Formula; Symmetry; Functional; net magnetization [μB/atom]
Al2NiRh3; P4/mmm, No. 123; GGA-PBEsol; 0.24
TiBiO3; Cc, No. 9; r²SCAN+U+rVV10; 0.00